Calculated properties

When monoclinic Be6Al6C3Se5S4 [P2] is calculated with r²SCAN, the net magnetization is 0.00 μB per atom.
When vacancy-ordered double perovskite Cs2TiBr6 is calculated with r2SCAN+rVV10 shifted to the HSE06 gap, the n(0) is 2.02, the electronic contribution to the dielectric constant is 4.08, the refractive index at a wavelength of 589 nm is 2.17, the direct optical absorption onset E_onset at 1 μm⁻¹ is 2.87 eV, the calculated absorption onset relative to the band gap is 0.16 eV and the direct optical absorption onset E_onset at 10 μm⁻¹ is 3.04 eV.
We ran WC on orthorhombic Ag2CuIn [Imm2] (remark: doubtful: it includes the strain energy of another functional's geometry) and found that its enthalpy of formation is 0.02 eV/atom.
We ran r²SCAN on a H_i-C_O pair in monoclinic ZrO2 [P2_1/c] (remark: C_O–H_i(+5) may not be converged) and found that its charge-state transition level (5+/3+) referenced to the VBM is 1.43 eV.
When YRh2IrC [P4/mmm] is calculated with r²SCAN, the mean Y Bader volume is 13.0 Å³, the mean Rh Bader volume is 16.6 Å³, the mean Ir Bader volume is 18.6 Å³ and the mean C Bader volume is 7.6 Å³.
When trigonal Cd2HgTe3 [P3m1] is calculated with PET-OMAD-S (machine-learned potential), the bulk modulus B_0 is 40 GPa.
When tetragonal TaMn2Pd9 [P4/mmm] is calculated with r²SCAN, the elastic stiffness C11 is 232 GPa, the elastic stiffness C12 is 159 GPa, the elastic stiffness C13 is 144 GPa, the elastic stiffness C33 is 225 GPa, the elastic stiffness C44 is 97.9 GPa and the elastic stiffness C66 is 103 GPa.
We ran HSE on LiCe2Cl6 [P21/c] and found that its calculated band gap E_g is 0.22 eV.
We ran r²SCAN on tetragonal HfTiO4 [I-4m2] (remark: has imaginary modes) and found that its electronic contribution to the dielectric constant is 4.94, its refractive index n is 2.22, its birefringence δ is 0.122, its reflectance R (hν < E_g) is 0.144, its electronic polarizability is 10.3 Å³ per formula unit and its highest LO frequency of the IR-active modes is 813 cm^-1. When HfTiO4 (orthorhombic, Pbcn) is measured, the refractive index is 2.2 (film, at 550 nm, annealed, XPS Hf:Ti 0.38:0.62).
When monoclinic UTeO6 [P2_1/c] is calculated with r²SCAN, the elastic stiffness C11 is 99.6 GPa, the elastic stiffness C12 is 40.2 GPa, the elastic stiffness C13 is -50.0 GPa, the elastic stiffness C22 is 127 GPa, the elastic stiffness C23 is -6.1 GPa and the elastic stiffness C33 is 222 GPa.
We ran r²SCAN on SrCuCrS3 [Cmcm] and found that its net magnetization is 0.50 μB per atom.
When Ga 2p in monoclinic ordered Ga0.125Al0.875N [Cm] (reference: gallium, in space group 64) is calculated with r²SCAN, the binding energy relative to the valence band maximum is 1115.22 eV, the core-electron binding energy shift (ΔCEBE) is -1.18 eV, the initial-state shift is -2.80 eV and the screening contribution to ΔE_B is 1.63 eV.
We ran r2SCAN+rVV10 with HSE06 band edges on cubic GaAs (111)B/rhombohedral MgAl2Se4 (0001) and found that its ΔE_v (GaAs relative to MgAl2Se4) is 1.78 eV and its ΔE_c (GaAs relative to MgAl2Se4) is 1.12 eV.
When monoclinic La3Ag2In2 [C2/m] is calculated with r²SCAN, the worst-axis ρ_0λ is 49.6 ×10⁻¹⁶ Ω m².
We ran r2SCAN+D4 on PtIrTe3 [R-3m] and found that its enthalpy of formation is -0.34 eV/atom.
When tetragonal PbGe7 [P-4m2] is calculated with r2SCAN+SOC, the near-Fermi-level density of states (DOS, window half-width ≈ 0.2 eV) is 0.047 states/eV per atom.
When monoclinic CsRbGeOSeS [C2/m] is calculated with r2SCAN+rVV10, the effective hole mass parallel to b is 3.4 m_0, the hole effective mass at 7° from the c axis is 4.9 m_0 and the effective mass of holes at 7° to the bc-plane normal is 10 m_0.
When orthorhombic CsMnPO4 [Pna2_1] is calculated with r2SCAN+U, the average volume per atom is 17.7 A^3/atom.
We ran HSE on a random alloy of Hg0.629Mg0.371Te [F-43m] and found that its calculated band gap with SOC is 0.81 eV and its calculated E_g bowing factor is 0.50 eV.
When the Ga3Ti/a-Al2O3 interface is calculated with r²SCAN (remark: a learned potential made the glass; this method failed a lab check: effective work function on HfO₂), the WF_eff is 4.104 eV.
When hexagonal ScIr3B2 [P6/mmm] is calculated with r²SCAN, the enthalpy of formation is -0.69 eV/atom.
We ran PET-OMAD-S (machine-learned potential) on orthorhombic Sn2MgO3 [Pmn2_1] (biaxially strained by +2% in the (001) plane) and found that its strain energy E_s is 2.768 meV atom⁻¹ and its average in-plane stress (σ_xx + σ_yy)/2 (tensile > 0) is 1.006 GPa.
We ran r²SCAN on monoclinic NaLi3Pa2S6 [C2/m] and found that its absolute local spin moment on Pa including SOC is 0.65 μB.
When rhombohedral ZrHSeCl [R3m] is calculated with r2SCAN+rVV10, the Zr–H nearest-neighbor distance is 2.05 angstrom, the H–Cl nearest-neighbor distance is 2.67 angstrom and the Zr–Se nearest-neighbor distance is 2.69 angstrom.